Simulation summary

Co1 O7 Sr3 Ta1 [Aea2] was studied in HSE06, where its computed band gap equals 2.47 eV.